Computed values

monoclinic Mg2CdZnTe4 (Cm) / PBE / unit cell volume (16 atoms): 538.4 Å³ / volume per atom: 33.65 Å³
trigonal Cd6S3SeTe2 (P3m1) / LDA / unit cell volume (12 atoms): 324.6 Å³
cubic TaCo2Ag (Fm-3m) / PET-OMat-S (machine-learned potential) / unit cell volume: 219.8 Å³ / number of atoms in the cell: 16
cubic MnCoNiTl (F-43m) / PET-OMat-S (machine-learned potential) / unit cell volume: 226.9 Å³ / number of atoms in the cell: 16 / volume per atom: 14.18 Å³